Computed values

compound  symmetry  case  method  remark  result
monoclinic C10H4F3NO2S  #14  at 4 GPa  TASK  doubtful  hole mass (harmonic mean over directions) 4.361 m_e
Pb(SeO3)2  P21/c  holes  HSE06 + SOC  -  Seebeck coefficient at 900 K (doping 1e+18 per cm³) 741 μV/K; Seebeck coefficient at 900 K (doping 1e+19 per cm³) 543 μV/K; Seebeck coefficient at 900 K (doping 1e+20 per cm³) 346 μV/K; Seebeck coefficient at 900 K (doping 1e+21 per cm³) 158 μV/K
hexagonal Zr4SnC2Sb  #187  neutral Zr monovacancy (site 1 of 2), 32-atom cell, from the pure elements  BEEF-vdW  doubtful  formation energy 3.77 eV
trigonal Ga37As34(10-10) surface  #156  -  r²SCAN  on the Ga6As5 side of (10−10), nearest to Ga  barrier to splitting gaseous H2 in r2SCAN 0.56 eV; barrier to splitting adsorbed H2 in r2SCAN 0.63 eV; transition-state energy for splitting H2 in r2SCAN 0.56 eV
monoclinic FeRhS4(001) surface  #14  -  r²SCAN  -  surface energy 0.54 J/m²
rhombohedral Sc3Rh4Ga  #166  -  r²SCAN  -  states at the Fermi level 0.17 per eV per atom
tetragonal AgIn5Ga4  #123  -  r²SCAN  -  field gradient Vzz (Ag) -0.31 ×10²¹ V/m²; field gradient's asymmetry (Ag) 0.00
trigonal SrMg2S3  #164  N at the S position, site 2d at 1/3 2/3 0.8  HSE06  -  transition level above valence band (+3/+2) 0.14 eV; transition level below conduction band (+3/+2) 3.40 eV; transition level above valence band (0/-1) 0.99 eV; transition level below conduction band (0/-1) 2.54 eV
MgNi2Cu3  P6/mmm  -  r²SCAN  -  permittivity at 633 nm (ε1) -4.7; permittivity at 633 nm (ε2) 14
orthorhombic Rb2CaSe2  #72  -  r²SCAN+rVV10  -  energy above hull 77 meV/atom; cohesive energy 3.47 eV/atom; density 3.25 g/cm³
TaSiN3  Pmn21  -  r²SCAN  -  volume 11.6 Å³ per atom
orthorhombic PN2H  #19  -  r²SCAN  signs depend on the cell's orientation  Pockels coefficient (r41) 2.71 pm/V; Pockels coefficient (r63) 1.74 pm/V; Pockels coefficient (r52) 1.62 pm/V